Computed values

calcium palladium germanide (CaPdGe) (P-6m2) was studied in r²SCAN, where its ΔE_hull equals 64 meV/atom, its E_coh equals 4.12 eV/atom, its DOS(E_F) equals 0.47 per eV per atom, its band value of the electronic specific heat coefficient equals 3.33 mJ/(mol K²) and its density equals 5.81 g/cm³. Within r²SCAN, TiIr (Cmmm) is found to have a ΔE_hull of 0.0 meV/atom, an E_coh of 6.86 eV/atom, a DOS(E_F) of 0.65 per eV per atom, a band value of the electronic specific heat coefficient of 3.04 mJ/(mol K²), a density of 13.43 g/cm³ and a ΔH_f (incl. SOC) of -0.951 eV/atom. Mg4Pt2Ag (R-3m) was studied in r²SCAN, where its ΔE_hull equals 6 meV/atom, its E_coh equals 3.65 eV/atom, its DOS(E_F) equals 0.35 per eV per atom, its band value of the electronic specific heat coefficient equals 5.81 mJ/(mol K²), its density equals 7.85 g/cm³ and its ΔH_f (incl. SOC) equals -0.618 eV/atom. Within r²SCAN, ordered Hf0.8Zr0.2Co (P4/mmm) is found to have a ΔE_hull of 1 meV/atom, an E_coh of 5.87 eV/atom, a DOS(E_F) of 0.42 per eV per atom, a band value of the electronic specific heat coefficient of 1.98 mJ/(mol K²), a density of 11.39 g/cm³ and a ΔH_f (incl. SOC) of -0.401 eV/atom.